With r2SCAN, we obtain for niobium mononitride (space group #189) a magnetization M of 0.00 μ_B/atom.

Calculations on cesium magnesium iodide (space group #140) with rev-vdW-DF2 (remark: the crystal is unstable) yield a decomposition energy for loss of solid I of 1.52 eV per I atom.

With PBEsol, we obtain for potassium tantalum oxide (space group #221) ((001) biaxial strain, ε = -2%) an energy relative to the unstrained structure of 17.78 meV/atom and an average in-plane normal stress (+ tensile, − compressive) of -11.41 GPa.

With PBE, we obtain for KBaVS$_4$ (space group #11) a ρ$_{calc}$ of 2.84 g/cm3 and a cohesive energy of 4.32 eV atom⁻¹.

With r2SCAN+rVV10 with independent particles and HSE06's gap, we obtain for CoAuSe$_2$Br$_4$ (space group #43) (gap: HSE06, wavelength: 589, thickness: 500) a spread of the absorption onset energy E$_{onset}$ between polarisations of 0.30 eV, an absorption coefficient at 589 nm of 18.49 per μm, a maximum theoretical power conversion efficiency (PCE) of a solar absorber layer 500 nm thick of 28.2 % and a high-frequency dielectric constant ε$_∞$ in the independent-particle approximation of 8.58.

With r2SCAN, we obtain for Nb4C3S (space group P-6m2) a calculated band gap of 0.00 eV.

Calculations on Zr$_4$PdP (space group #124) with PBEsol with the coupling to phonons yield a Sommerfeld coefficient of 19.37 mJ/(mol K²).

With r2SCAN+rVV10, we obtain for KGa2I3Br4 (space group Cm) a calculated smallest direct gap of 2.42 eV.